Computed values

- RbLiMnBr4 [P21/m]: r²SCAN+U+rVV10 energy above hull 65 meV/atom, density 3.65 g/cm³
- K4CeTb3S8 [R-3m]: r²SCAN+rVV10 energy above hull 4 meV/atom, density 4.07 g/cm³, net moment without the 4f moments of Tb 1 μB per formula unit
- C12H17NOZn [P-1]: r²SCAN+rVV10 energy above hull 166 meV/atom, cohesive energy 4.55 eV/atom, density 1.53 g/cm³
- LiSrCrF6 [P312]: r²SCAN+U energy above hull 0.0 meV/atom, density 3.60 g/cm³
- CuFe3(PO4)4 [Pm]: r²SCAN+U energy above hull 51 meV/atom, density 3.61 g/cm³
- Li3In3CrCl8 [C2/m]: r²SCAN+U energy above hull 54 meV/atom, density 3.21 g/cm³
- ordered K0.8Na0.2Cl [R-3m]: r²SCAN+rVV10 energy above hull 12 meV/atom, cohesive energy 3.39 eV/atom, density 2.08 g/cm³
- Co2Nb2O7 [C2/m]: r²SCAN+U energy above hull 84 meV/atom, density 4.69 g/cm³
- NaCuHg2F8 [Cmmm]: r²SCAN energy above hull 33 meV/atom, cohesive energy 2.93 eV/atom, density 6.14 g/cm³, formation energy with spin-orbit coupling -1.842 eV/atom
- K2MnP2S7 [P-1]: r²SCAN+rVV10 energy above hull 0.0 meV/atom, cohesive energy 3.69 eV/atom, density 2.39 g/cm³
- C24H26Co [P-1]: r²SCAN+rVV10 energy above hull 123 meV/atom, cohesive energy 4.96 eV/atom, density 1.35 g/cm³
- C15H18N2O2S [P-1]: r²SCAN+rVV10 energy above hull 153 meV/atom, cohesive energy 4.81 eV/atom, density 1.36 g/cm³
- K3Co2Cl2F5 [Imm2]: r²SCAN+U energy above hull 8 meV/atom, density 3.30 g/cm³
- CsK2BS3 [Pmmn]: r²SCAN+rVV10 energy above hull 43 meV/atom, cohesive energy 3.80 eV/atom, density 2.47 g/cm³
- Fe2Ti3Sn(PO4)6 [P1]: r²SCAN+U energy above hull 30 meV/atom, density 3.48 g/cm³, formation energy with spin-orbit coupling -2.561 eV/atom
- Rb2Mg3PaF12 [R-3m]: r²SCAN energy above hull 43 meV/atom, cohesive energy 5.03 eV/atom, density 4.45 g/cm³, formation energy with spin-orbit coupling -3.725 eV/atom
- delta-Er2S3: r²SCAN (remark: 4f levels left out) energy above hull 11 meV/atom, density 6.20 g/cm³ [expt.: density = 6.07 g/cm³ (monoclinic, 298 K)]
- Fr2NiBr5 [I4mm]: r²SCAN+U+rVV10 energy above hull 106 meV/atom, density 5.00 g/cm³, formation energy with spin-orbit coupling -1.188 eV/atom
- CaCrF5 [P21/c]: r²SCAN+U energy above hull 9 meV/atom, density 3.20 g/cm³
- KFeAlF6 [C2/c]: r²SCAN+U energy above hull 16 meV/atom, density 2.93 g/cm³
- C14H14Cl2FeN3O3 [P-1]: r²SCAN+rVV10 energy above hull 222 meV/atom, cohesive energy 4.92 eV/atom, density 1.75 g/cm³
- TlCoRhSe3 [P21/m]: r²SCAN energy above hull 25 meV/atom, cohesive energy 3.72 eV/atom, density 7.37 g/cm³, formation energy with spin-orbit coupling -0.391 eV/atom
- Ag2NiVSe4 [P-42m]: r²SCAN+rVV10 energy above hull 85 meV/atom, cohesive energy 3.77 eV/atom, density 5.28 g/cm³
- BaCuB2O5 [C2]: r²SCAN energy above hull 23 meV/atom, cohesive energy 6.02 eV/atom, density 4.24 g/cm³
- NaZnScCl6 [P-31c]: r²SCAN+rVV10 energy above hull 9 meV/atom, cohesive energy 3.72 eV/atom, density 2.75 g/cm³
- CoPaTe2 [R3m]: r²SCAN+rVV10 energy above hull 151 meV/atom, cohesive energy 4.85 eV/atom, density 7.97 g/cm³, formation energy with spin-orbit coupling -0.644 eV/atom
- TiSb(PO4)3 [R3c]: r²SCAN energy above hull 0.0 meV/atom, cohesive energy 5.41 eV/atom, density 3.27 g/cm³, formation energy with spin-orbit coupling -2.381 eV/atom
- BeS [P63mc]: r²SCAN energy above hull 0.0 meV/atom, cohesive energy 4.60 eV/atom, density 2.36 g/cm³ [expt.: BeS (F-43m): cohesive energy = 824 kJ/mol (heats of formation), density = 2.4 g/cm³ (298 K)]
- Ba2HoInS5 [Cmc21]: r²SCAN+rVV10 (remark: 4f levels left out) energy above hull 5 meV/atom, density 5.00 g/cm³
- Na2Ni5O10 [P-1]: r²SCAN+U energy above hull 19 meV/atom, density 4.35 g/cm³
- Bi4VTe7 [P-3m1]: r²SCAN+rVV10 energy above hull 23 meV/atom, cohesive energy 3.03 eV/atom, density 7.46 g/cm³, formation energy with spin-orbit coupling -0.241 eV/atom
- Ag2CuAsO4 [P1]: r²SCAN energy above hull 71 meV/atom, cohesive energy 3.75 eV/atom, density 6.44 g/cm³